1. SrCuAgAs2 (P4/nmm): r²SCAN cell volume 205.2 Å³, number of formula units Z 2
2. CsTl₂GaF₆ (P1̄, #2): HSE06 unit cell volume 388.4 Å³, number of formula units Z 2
3. magnesium bismuthide (Mg₃Bi₂) (P3̄m1, #164): HSE06+D3 cell volume V (Z = 1) 130.1 Å³
4. MgPt₂Ga (I4/mmm, #139): PBEsol cell volume 118.3 Å³, number of formula units Z 2
5. CsNaK₂I₄ (P2/m, #10): LDA cell volume V 327.4 Å³, number of formula units Z 1, volume per atom 40.93 Å³
6. PdAu (R3̄m, #166): EAM (force field) volume of the unit cell (hexagonal axes, Z = 3) 95.06 Å³
7. ScAlN2 (P3m1): SevenNet-0 (machine-learned potential) volume of the conventional unit cell (4 atoms) 50.10 Å³
8. potassium metal (K) (Im3̄m, #229): PBE+D3(BJ) volume of the conventional unit cell 137.4 Å³, number of atoms in the cell 2
9. Au₃ZnAl₃ (R3c, #161): PBE volume of the unit cell (hexagonal axes) 727.4 Å³, number of formula units Z 6
10. Sc₂PtSi₃ (P2₁/m, #11): r²SCAN volume of the unit cell 194.3 Å³, number of formula units Z 2, volume per atom 16.19 Å³
11. Mg₃Zr₂Sb₃ (P6₃/mcm, #193): PBE conventional cell volume (16 atoms) 382.6 Å³
12. W₄Si₃ (I4/mmm, #139): r²SCAN unit-cell volume (Z = 2) 199.4 Å³
13. Li2Ti7N8 (P-3m1): r²SCAN unit cell volume 157.2 Å³, number of formula units Z 1
14. Pd₂Te₃ (R3̄m, #166): LDA unit cell volume (hexagonal axes) 334.0 Å³, number of atoms in the cell 15
15. Ga₂BAs₃ (Imm2, #44): MACE-MPA-0 (machine-learned potential) volume of the conventional unit cell 243.0 Å³, number of atoms in the cell 12
16. RbMoOCl₅ (Imm2, #44): r2SCAN+rVV10 unit cell volume 457.9 Å³, number of formula units Z 2
17. ZrSi2O6 (C222): rigid-ion Morse (force field) unit-cell volume 319.3 Å³, number of atoms in the cell 18, volume per atom 17.74 Å³
18. Ga₂ScBN₄ (Cm, #8): PBEsol conventional cell volume 168.5 Å³, number of atoms in the cell 16
19. Ag2ZnFeF7 (Imma): r2SCAN+U cell volume V (44 atoms) 587.8 Å³
20. In4Al4As3Sb5 (Pmm2): PET-OMat-S (machine-learned potential) cell volume V 488.1 Å³, number of formula units Z 1, volume per atom 30.51 Å³
21. ordered Ba₀.₅Sr₀.₅O (P4/mmm, #123): rigid-ion Morse (force field) volume of the conventional unit cell (4 atoms) 76.11 Å³
22. Au₆CuAl₂ (C2/m, #12): r²SCAN volume of the conventional unit cell (18 atoms) 294.7 Å³
23. Rb₂HfF₄Br₂ (C2/m, #12): PET-MAD-S 1.6+D3(BJ) (machine-learned potential) unit cell volume (18 atoms) 423.0 Å³
24. Y₃Ge₂ (P4/mbm, #127): r²SCAN cell volume V (Z = 2) 245.1 Å³, volume per atom 24.51 Å³